r²SCAN run on Co8MnY3 (R3m, #160) finished: conventional cell volume (hexagonal axes) = 530.6 Å³, number of formula units Z = 3
r²SCAN-L run on CuRhTi (I4mm, #107) finished: conventional cell volume (6 atoms) = 83.87 Å³
GGA-PBEsol run on S5TaV (I4mm, #107) finished: conventional cell volume = 433.0 Å³, number of formula units Z = 2, volume per atom = 30.93 Å³
r²SCAN run on CdKSb (P4/nmm, #129) finished: conventional cell volume = 193.1 Å³, number of atoms in the cell = 6
HSE run on MoNi6Zn (P4/mmm) finished: conventional cell volume = 89.99 Å³, number of atoms in the cell = 8
HSE run on N6O2W5 (P63/mmc, #194) finished: conventional cell volume (Z = 2) = 282.1 Å³
HSE run on F4Hf3O4 (Cmmm, #65) finished: conventional cell volume (22 atoms) = 299.2 Å³
r²SCAN+U run on HfTi7Si8O28 (C2) finished: conventional cell volume = 990.9 Å³, number of atoms in the cell = 88
MS1 run on As2NbSi2Zr (P4mm, #99) finished: conventional cell volume (Z = 1) = 101.6 Å³
r²SCAN+rVV10 run on Se5Ta3Te (P3m1, #156) finished: conventional cell volume = 208.1 Å³, number of formula units Z = 1
GGA-PBEsol run on Fe2Mn2Ni3Pd (C2/m, #12) finished: conventional cell volume = 184.8 Å³, number of atoms in the cell = 16
r²SCAN run on FeCo3Ge (R3m) finished: conventional cell volume (hexagonal axes, Z = 3) = 172.3 Å³
r²SCAN run on Au2HgSiTe4 (I-42m, #121) finished: conventional cell volume = 495.4 Å³, number of atoms in the cell = 16, volume per atom = 30.96 Å³
GFN1-xTB (tight binding) run on Nb2SSe3 (P3m1, #156) finished: conventional cell volume = 103.1 Å³, number of formula units Z = 1
GGA-PBE run on AgAlSSe (Cc, #9) finished: conventional cell volume (Z = 4) = 374.2 Å³, volume per atom = 23.39 Å³
r²SCAN run on H7LaNi5 (Cmc21, #36) finished: conventional cell volume (Z = 4) = 426.9 Å³
GGA-PBEsol run on Cd3HgAs8 (C222) finished: conventional cell volume (24 atoms) = 596.3 Å³
r²SCAN run on LaTaO4 (Cmc21) finished: conventional cell volume (Z = 4) = 328.4 Å³
r²SCAN+rVV10 run on BeCdTe2 (I-42d, #122) finished: conventional cell volume (Z = 4) = 444.0 Å³, volume per atom = 27.75 Å³
HSE run on ScCuSe2 (R-3m) finished: conventional cell volume (hexagonal axes, Z = 3) = 304.1 Å³, volume per atom = 25.34 Å³
r²SCAN run on B6O13Zn4 (I-43m, #217) finished: conventional cell volume = 415.4 Å³, number of atoms in the cell = 46
PET-OMat-S+D3(BJ) (machine-learned potential) run on Bi2Te3 (R-3m) finished: conventional cell volume (hexagonal axes, 15 atoms) = 507.7 Å³, volume per atom = 33.85 Å³
HSEsol run on Cu3GaP2 (I-42d) finished: conventional cell volume = 344.2 Å³, number of atoms in the cell = 24, volume per atom = 14.34 Å³
GGA-PBEsol run on AcO6OsRb2 (Fm-3m, #225) finished: conventional cell volume (40 atoms) = 650.2 Å³